First-principles data

At the r2SCAN+rVV10 level, CuAgI2Br6 in P-1 shows a volume of the conventional unit cell (Z = 1) of 288.7 Å³.
At the RPBE level, Ru4LaP12 in Im-3 shows a volume of the conventional unit cell (Z = 2) of 540.9 Å³.
According to AM05, BeZn4S5 in I-4m2 has a volume of the conventional unit cell (Z = 2) of 366.2 Å³.
According to r2SCAN+rVV10, IrRbSe2 in R-3m has a volume of the conventional unit cell (hexagonal axes, Z = 3) of 284.9 Å³ and a volume per atom of 23.74 Å³.
According to DFT-r2SCAN, Al8Cu4Th in I4/mmm has a volume of the conventional unit cell of 400.1 Å³ and a number of atoms in the cell of 26.
At the DFT-r2SCAN level, Mg3PtAl3Ge2 in P-62m shows a volume of the conventional unit cell of 156.9 Å³, a number of atoms in the cell of 9 and a volume per atom of 17.43 Å³.
According to DFT-r2SCAN, TiCu4S4 in I-42m has a volume of the conventional unit cell (18 atoms) of 309.2 Å³.
According to DFT-HSE06, Pt4Ti3 in I4/mmm has a volume of the conventional unit cell of 221.2 Å³ and a number of formula units Z of 2.
At the DFT-HSE06 level, Ga5IrTi3 in P-62m shows a volume of the conventional unit cell (9 atoms) of 141.0 Å³.
At the r2SCAN+rVV10 level, boron monoselenide (BSe) in R3m shows a volume of the conventional unit cell (hexagonal axes, 12 atoms) of 195.4 Å³.
At the MACE-MPA-0 (machine-learned potential) level, Ta2LaKO6 in P4/mmm shows a volume of the conventional unit cell of 132.9 Å³ and a number of atoms in the cell of 10.
According to DFT-PBEsol, Cd3ZnSTe3 in P3m1 has a volume of the conventional unit cell of 240.5 Å³ and a number of formula units Z of 1.
At the MS2 level, MnV2O4 in Fd-3m shows a volume of the conventional unit cell (Z = 8) of 610.4 Å³.
At the rev-vdW-DF2 level, ReTiS4 in P-6m2 shows a volume of the conventional unit cell of 109.6 Å³ and a number of formula units Z of 1.
According to DFT-PBE, Sn7Si5 in P3m1 has a volume of the conventional unit cell (12 atoms) of 352.3 Å³.
At the DFT (LDA) level, ScK2RbCl6 in R-3 shows a volume of the conventional unit cell (hexagonal axes, Z = 3) of 875.2 Å³.
At the DFT (LDA) level, V2GaB in P63/mmc shows a volume of the conventional unit cell of 94.86 Å³, a number of atoms in the cell of 8 and a volume per atom of 11.86 Å³.
According to DFT-PBEsol, Pd6MnTa in P4/mmm has a volume of the conventional unit cell of 117.4 Å³, a number of atoms in the cell of 8 and a volume per atom of 14.67 Å³.
According to DFT-r2SCAN, BaLa4Si3O13 in P63 has a volume of the conventional unit cell (42 atoms) of 607.7 Å³.
According to r2SCAN+SOC, Al4PN3 in P-43m has a volume of the conventional unit cell of 100.8 Å³ and a number of atoms in the cell of 8.
According to DFT-r2SCAN, Ca4Ta2O9 in P21/c has a volume of the conventional unit cell (Z = 4) of 764.4 Å³.
At the DFT (LDA) level, Bi2Sb2S3 in R-3m shows a volume of the conventional unit cell (hexagonal axes) of 541.0 Å³, a number of atoms in the cell of 21 and a volume per atom of 25.76 Å³.
At the DFT-PBEsol level, Mo14NbCu in Cmmm shows a volume of the conventional unit cell (32 atoms) of 489.2 Å³.
According to DFT-PBEsol, gray antimony (Sb) has a volume of the conventional unit cell (hexagonal axes) of 177.7 Å³ and a number of atoms in the cell of 6.